Simulation summary

* NdVO3 in P21/m: Meep, on r2SCAN+U with the gap of HSE06 wire-grid ER (248 nm) 4.0 dB, transmittance of the wire-grid polarizer at 248 nm 87 %
* CdTeSe (Se content 37.1%) in F-43m, randomly substituted solid solution: HSE06 calculated band gap 1.4 eV
* Sr2Cu2ZnO2S2 in I4/mmm, (105) surface: r²SCAN surface ionisation energy 3.5 eV
* Ca3SbBO3 in P63/mmc, beryllium-on-boron substitution: r2SCAN with HSE06 band edges (remark: further charges may be stable) 300 K emission peak width (FWHM) for capture of a CBM electron by the 0 charge state 0.35 eV
* Ag2CoTi2S6 in C2/m: r²SCAN V/N 20 A^3/atom
* Fe21Al9O40 in C2: r2SCAN+U largest atom-resolved magnetic moment 3.88 μ_B, μ_0M_s 0.08 T, energy of the lowest non-ferromagnetic order relative to the ferromagnetic state -131 meV per magnetic atom
* ZrMn6AlIn3Sn2 in P-6m2, ferromagnetic order: MS-PBEl electronic DOS in a window of about ±0.4 eV centered on the Fermi energy 0.733 states/eV per atom, electron spin polarization in an energy window around EF -39.63 %, largest atomic spin magnetic moment 2.648 μ_B
* RbICl6 in C2/c: r2SCAN shifted to the HSE06 gap + SOC index of refraction for b-polarized light (589 nm) 2.51, n at 589 nm along the indicatrix axis 31° from the crystallographic c axis 2.54, refractive index for 589 nm light polarised at an angle of 42° to the a-axis 2.59
* Tb3Ni19B10 in C2/m: r²SCAN enthalpy of formation -0.4 eV atom⁻¹
* La3UO6Cl3 in P63/m, 600 K: r²SCAN single-grain lattice thermal conductivity κl (a axis, 100 nm grain) 0.72 W m-1 K-1, lattice contribution to the thermal conductivity along b within one grain of size 100 nm 0.72 W m-1 K-1, κL ∥ c (within one 100 nm grain) 1.6 W m-1 K-1
* NaLiNpSe3 in P21/m: r2SCAN+rVV10 calculated direct gap Eg^dir 1.08 eV, calculated Eg (with SOC) 0.91 eV
* Ti4Mn2In5 in P2/m: r²SCAN magnetization M 0.0 Bohr magnetons per atom
* CoRhSe4 in P2/m: r2SCAN+rVV10 N(EF) 0.67 per eV per atom
* HfTaC2 in P63/mmc: r²SCAN incompressibility 290 GPa
* C13H16AgBrN2 in P-1: r2SCAN+rVV10 per-atom electron population of the occupied H(1s) states 0.6, band center ε_1s − E_VBM of occupied H states -5.66 eV, per-atom electron population of the occupied Br(4p) states 5.6, band center ε_4p − E_VBM of occupied Br states -1.74 eV
* Dy2O2(CN2) in P-3m1, (0001)-oriented surface, O termination above Dy, from the bulk band edges: HSE06 (remark: 4f levels left out) surface ionisation energy 6.8 eV